Calculated properties

[PET-OMat-S+D3(BJ) (machine-learned potential)] YI3 (P-31m): volume of the conventional unit cell (Z = 2) = 332.3 Å³
[r²SCAN] indium aluminum antimonide (InAl₃Sb₄) (I-42m, #121): volume of the conventional unit cell = 493.2 Å³, number of formula units Z = 2
[r2SCAN+rVV10] sodium uranium iodide (Na₂UI₆) (R-3, #148): volume of the conventional unit cell (hexagonal axes, Z = 3) = 1070 Å³
[GGA-PBEsol] Sr₄S₃O (C2/m, #12): volume of the conventional unit cell (16 atoms) = 383.5 Å³
[GFN1-xTB (tight binding)] Ga₄Al₄As₆BiSb (Pm, #6): volume of the conventional unit cell = 399.3 Å³, number of atoms in the cell = 16, volume per atom = 24.96 Å³
[r²SCAN] BaBeP₂O₇ (P-1, #2): volume of the conventional unit cell = 273.9 Å³, number of atoms in the cell = 22
[MS0] Sr-Cu-Al compound SrCu₂Al (R-3m, #166): volume of the conventional unit cell (hexagonal axes, 12 atoms) = 253.9 Å³
[PBE+D3(BJ)] niobium molybdenum hafnium sulfide (NbMo₂HfS₈) (P-6m2, #187): volume of the conventional unit cell = 222.8 Å³, number of atoms in the cell = 12
[r²SCAN] Lu-Mn-Bi compound LuMn₅Bi₆ (R-3m, #166): volume of the conventional unit cell (hexagonal axes, Z = 3) = 913.7 Å³, volume per atom = 25.38 Å³
[r²SCAN] La-In-Ga compound La₄In₃Ga (R-3m, #166): volume of the conventional unit cell (hexagonal axes) = 718.2 Å³, number of formula units Z = 3
[MS2] lanthanum gallium germanide (La₂GaGe) (Fm-3m, #225): volume of the conventional unit cell = 412.0 Å³, number of formula units Z = 4
[r²SCAN] Cu₃Al₁₃O₂₆H₁₀ (R-3m, #166): volume of the conventional unit cell (hexagonal axes) = 1271 Å³, number of formula units Z = 3, volume per atom = 8.150 Å³